HSE06 run on cubic AuPbBi (space group F-43m) finished: unit cell volume (12 atoms) = 342.0 Å³, volume per atom = 28.50 Å³
r²SCAN0 run on orthorhombic NaBaP3O9 (space group P212121) finished: unit cell volume (56 atoms) = 781.2 Å³
r²SCAN+D4 run on orthorhombic La(NH2)I2 (space group Cmcm) finished: unit cell volume = 605.0 Å³, number of formula units Z = 4
r2SCAN run on tetragonal Mg2NbPd3 (space group P4/mmm) finished: unit cell volume = 94.50 Å³, number of formula units Z = 1
r²SCAN+U run on Rb2KMn2F7 (space group I4/mmm) finished: unit cell volume = 395.0 Å³, number of atoms in the cell = 24, volume per atom = 16.46 Å³
PBEsol run on monoclinic TiAl2 (space group P2/m) finished: unit cell volume (6 atoms) = 93.38 Å³, volume per atom = 15.56 Å³
r²SCAN+D3(BJ) run on Ba3C (space group Cmme) finished: unit cell volume = 635.9 Å³, number of formula units Z = 4
r²SCAN+D3(BJ) run on rhombohedral PtN2O2 (space group R-3m) finished: unit cell volume (hexagonal axes) = 201.7 Å³, number of formula units Z = 3, volume per atom = 13.45 Å³